DFT results

formula & symmetry & system & functional & result \\
\hline
monoclinic V$_5$O$_{12}$ & C2 & - & r2SCAN+U & mean electron mass 5.90 electron masses \\
monoclinic Li$_2$Sn(OH)$_6$ & P2$_1$/c & at 300 K & DFT (r2SCAN) & frequency below which heat is carried in 100 nm grains (50%) 66 cm-1; frequency below which heat is carried in 100 nm grains (90%) 189 cm-1 \\